Computed values

Crystal & Space group & Theory & Result & measured \\
\hline
LiPN$_{2}$ & I$\bar{4}$2d & DFT-r2SCAN & crystal density 2.95 g/cm3; energy relative to the most stable decomposition products -212 meV per atom; atomisation energy per atom 4.60 eV atom⁻¹ & - \\
Cu$_{4}$MgY & F$\bar{4}$3m & DFT-r2SCAN & crystal density 6.62 g/cm3; energy relative to the most stable decomposition products -33 meV per atom; atomisation energy per atom 3.79 eV atom⁻¹; D(E$_{F}$) 0.39 per eV per atom & - \\
α-CoSO$_{4}$ & - & DFT-r2SCAN & crystal density 3.87 g/cm3; atomisation energy per atom 4.58 eV atom⁻¹ & density = 3.87 g/cm³ (low-temperature orthorhombic, NiSO4 type, powder, 298 K) \\
KCu3S2 & C2/m & DFT-r2SCAN & crystal density 4.31 g/cm3; energy relative to the most stable decomposition products 46 meV per atom; atomisation energy per atom 3.62 eV atom⁻¹ & KCu3S2 (CsAg3S2 type, C2/m): density = 4.46 g/cm³ (X-ray density, X-ray diffraction) \\
α-Zr$_{2}$N$_{2}$S & - & DFT-PBE & crystal density 5.48 g/cm3; energy relative to the most stable decomposition products 13 meV per atom; atomisation energy per atom 6.90 eV atom⁻¹ & - \\
Al$_{2}$AgLiTe$_{4}$ & I$\bar{4}$ & r²SCAN+rVV10 & crystal density 4.72 g/cm3; energy relative to the most stable decomposition products 0 meV per atom; atomisation energy per atom 3.40 eV atom⁻¹ & - \\
AlGaPd & F$\bar{4}$3m & DFT-r2SCAN & crystal density 6.56 g/cm3; energy relative to the most stable decomposition products 75 meV per atom; atomisation energy per atom 4.05 eV atom⁻¹; D(E$_{F}$) 0.35 per eV per atom & - \\
Y2MgNi2 & Cmmm & DFT-PBE & crystal density 5.04 g/cm3; energy relative to the most stable decomposition products -8 meV per atom; atomisation energy per atom 4.26 eV atom⁻¹; D(E$_{F}$) 0.78 per eV per atom & - \\
Mo$_{2}$Cr$_{7}$N$_{10}$ & P2/m & DFT-r2SCAN & crystal density 6.44 g/cm3; atomisation energy per atom 5.12 eV atom⁻¹; D(E$_{F}$) 0.13 per eV per atom & - \\
Sn$_{3}$NiSr & I4mm & DFT-r2SCAN & crystal density 6.80 g/cm3; energy relative to the most stable decomposition products 0 meV per atom; atomisation energy per atom 3.69 eV atom⁻¹; D(E$_{F}$) 0.34 per eV per atom & - \\
PdK$_{2}$RbF$_{5}$ & P4/mbm & DFT-r2SCAN & crystal density 3.81 g/cm3; energy relative to the most stable decomposition products -1 meV per atom; atomisation energy per atom 3.72 eV atom⁻¹ & - \\
RuMo & R-3m & DFT-PBEsol & crystal density 11.39 g/cm3; average nearest-neighbor distance 2.728 angstrom; lattice parameter a 2.728 angstrom; c 13.37 angstrom; avg. NN distance at the Mo site (12 neighbors) 2.728 angstrom & - \\
TaLi$_{2}$NaO$_{4}$ & Pmn2$_{1}$ & DFT-r2SCAN & crystal density 4.70 g/cm3; energy relative to the most stable decomposition products 53 meV per atom; atomisation energy per atom 5.54 eV atom⁻¹ & - \\
K$_{3}$SbSe$_{4}$ & R3c & DFT-PBE & crystal density 3.38 g/cm3; energy relative to the most stable decomposition products -9 meV per atom; atomisation energy per atom 2.84 eV atom⁻¹ & - \\
Bi$_{3}$PdRh$_{3}$Li$_{2}$ & P6$_{3}$/mcm & r²SCAN+rVV10 & crystal density 11.13 g/cm3; energy relative to the most stable decomposition products 65 meV per atom; atomisation energy per atom 3.91 eV atom⁻¹; D(E$_{F}$) 0.24 per eV per atom & - \\
AgBaNdTe3 & Cmcm & DFT-PBE & crystal density 6.26 g/cm3; energy relative to the most stable decomposition products -44 meV per atom & - \\